Calculated properties

GGA-PBEsol gives Hg2GeSiSb4 (I-4) a unit cell volume of 486.7 Å³, a number of formula units Z of 2 and a volume per atom of 30.42 Å³.

PBEsol+D3(BJ) gives CsMg2Cd2As3 (Pmmm) a unit cell volume (Z = 1) of 197.4 Å³.